## Rb$_{2}$TeO$_{2}$F$_{4}$ [I4/m, No. 87]
HLE16 results
electron effective mass: 2.27 m_e

## C16H16N2O2 [P-1]
r²SCAN+rVV10 results
electron effective mass: 1.90 m_e

## monoclinic benzene (C$_{6}$H$_{6}$) [P2$_{1}$/c, No. 14], -1.5% biaxial strain in the (001) plane
rVV10 results
electron effective mass: 1.42 m_e

## Ta$_{2}$NaCsO$_{6}$ [Fm$\bar{3}$m, No. 225]
GGA-PBEsol results
electron effective mass: 0.39 m_e

## FrAlO2 [Fd-3m]
TASK results
electron effective mass: 0.30 m_e

## Pb$_{2}$Sr$_{2}$NaB$_{3}$N$_{6}$ [Fmmm, No. 69]
HSE12 results
electron effective mass: 0.44 m_e

## C$_{6}$H$_{18}$B$_{3}$Cl$_{6}$N$_{3}$Ge$_{3}$ [R3c, No. 161]
TM results
electron effective mass: 0.83 m_e

## Na3Pa3UN8 [R-3m]
r²SCAN results
electron effective mass: 11.00 m_e